Simulation summary

## Al6N4AsP [Cm]
MACE-MPA-0 (machine-learned potential) results
unit-cell volume: 322.3 Å³
number of formula units Z: 2

## Ba3NbV2O9 [Cm]
r2SCAN+U results
unit-cell volume (Z = 2): 389.4 Å³

## rhombohedral Nb3Mo4 [#160]
PBEsol results
unit-cell volume (hexagonal axes, Z = 3): 339.1 Å³

## tetragonal KMgBi [#129]
r²SCAN results
unit-cell volume: 201.9 Å³
number of atoms in the cell: 6